film of magnesium sulfide (100) on barium zinc fluoride (110); r2SCAN+rVV10 with HSE06 band edges; valence band offset (MgS relative to BaZnF4): 3.55 eV; conduction band offset (MgS relative to BaZnF4): 0.221 eV
film of Ba2ZnN2 (001) on monoclinic gallium oxide (100); r2SCAN+rVV10 with HSE06 band edges; valence band offset (Ba2ZnN2 relative to Ga2O3): 3.62 eV; conduction band offset (Ba2ZnN2 relative to Ga2O3): 0.638 eV
film of strontium metaniobate (101) on barium zincate (10-10); r2SCAN+rVV10 with HSE06 band edges; valence band offset (SrNb2O6 relative to BaZnO2): -1.13 eV; conduction band offset (SrNb2O6 relative to BaZnO2): -0.604 eV
Fm-3m NaH(100) on Pmn21 Cu2MgSiSe4(110); r2SCAN+rVV10 with HSE06 band edges; valence band offset (NaH relative to Cu2MgSiSe4): -1.02 eV; conduction band offset (NaH relative to Cu2MgSiSe4): 1.76 eV
film of zinc phosphide (100) on yttrium scandate (001); r2SCAN+rVV10 with HSE06 band edges; valence band offset (Zn3P2 relative to YScO3): 2.40 eV; conduction band offset (Zn3P2 relative to YScO3): -2.73 eV
film of magnesium germanium arsenide (100) on AlInP2 (001) [zincblende (100)], lattice match 4; r2SCAN+rVV10 (remark: not checked against measurements); valence band offset (MgGeAs2 relative to AlInP2): 0.28 eV; conduction band offset (MgGeAs2 relative to AlInP2): -0.31 eV
film of hexagonal silicon nitride (11-20) on barium metasilicate (001); r2SCAN+rVV10 with HSE06 band edges; valence band offset (Si3N4 relative to BaSiO3): 2.66 eV; conduction band offset (Si3N4 relative to BaSiO3): 1.99 eV
film of zinc cyanamide (110) on strontium titanate (110); r2SCAN+rVV10 with HSE06 band edges; valence band offset (ZnCN2 relative to SrTiO3): 1.07 eV; conduction band offset (ZnCN2 relative to SrTiO3): 2.65 eV
film of BaZrN2 (001) on YCuO2 (11-20); r2SCAN+rVV10 with HSE06 band edges; valence band offset (BaZrN2 relative to YCuO2): 0.990 eV; conduction band offset (BaZrN2 relative to YCuO2): -0.955 eV
P4/nmm SnO(001) on Fm-3m PbS(100); r2SCAN+rVV10 with HSE06 band edges; valence band offset (SnO relative to PbS): -0.0471 eV
F-43m InAs(100) on P-4m2 CdZnTe2(001) [zincblende (100)], fit 4; r2SCAN+rVV10 with HSE06 band edges (remark: not checked against measurements); valence band offset (InAs relative to CdZnTe2): -0.10 eV; conduction band offset (InAs relative to CdZnTe2): -1.34 eV
film of MgAs4 (101) on Sr3Ti2O7 (001); r2SCAN+rVV10 with HSE06 band edges; valence band offset (MgAs4 relative to Sr3Ti2O7): 2.01 eV; conduction band offset (MgAs4 relative to Sr3Ti2O7): -0.0372 eV
film of cesium hexachloroplatinate (100) on trigonal germanium dioxide (10-11); r2SCAN+rVV10 with HSE06 band edges; valence band offset (Cs2PtCl6 relative to GeO2): 3.04 eV
film of barium fluoride (111) on lutetium niobate (010); r2SCAN+rVV10 with HSE06 band edges; valence band offset (BaF2 relative to LuNbO4): -1.77 eV; conduction band offset (BaF2 relative to LuNbO4): 1.86 eV
P-4m2 AlGaAs2(100) [zincblende (110)] on P-4m2 InGaAs2(100) [zincblende (110)]; r2SCAN+rVV10 with dielectric-dependent hybrid r2SCAN band edges (remark: not checked against measurements); valence band offset (AlGaAs2 relative to InGaAs2): -0.47 eV; conduction band offset (AlGaAs2 relative to InGaAs2): 0.79 eV
film of indium phosphide (110) on copper gallium telluride (110); r2SCAN+rVV10; valence band offset (InP relative to CuGaTe2): -0.87 eV